First-principles data

CuTe [Fm-3m]; rev-vdW-DF2; cell volume V (8 atoms) 163.3 Å³
SmNiSb [P63/mmc]; r²SCAN; cell volume V 132.1 Å³; number of atoms in the cell 6